Computed values

Formula	Symmetry	Case	Theory	Surface electron affinity [eV]
C14H8AgN5	C2/c	(11-1) face, 2 H termination above 2 C, from the bulk band edges	hybrid DFT (HSE06)	2.95
pentafluorophosphorane (PF5)	I4/m	(100) face, a half-occupied layer of F termination above F, from the bulk band edges	hybrid DFT (HSE06)	2.83
LiSr2Al(CN2)4	C2/c	(110) face, N termination above LiSrC, from the bulk band edges	hybrid DFT (HSE06)	0.79
Ga2PBi	I-42d	(110) surface, 8.3 Å film	hybrid DFT (HSE06)	3.56
potassium lutetium sulfide (KLuS2)	R-3m	(10-14) face, S termination above KLu, from the bulk band edges	DFT (r2SCAN)	2.23
Ba3Mn2IrO9	R-3m	(10-11) surface, ending in BaO over Ba, from the bulk band edges	DFT (r2SCAN)	2.61
low-temperature Ru2Ge3	-	(010) face, 2 Ge termination above 2 Ru, from the bulk band edges	hybrid DFT (HSE06)	3.21
Nb2Rh2GaSb	I-42d	(110) face, Nb2Rh2GaSb termination above Nb2Rh2GaSb, from the bulk band edges	DFT (r2SCAN)	3.89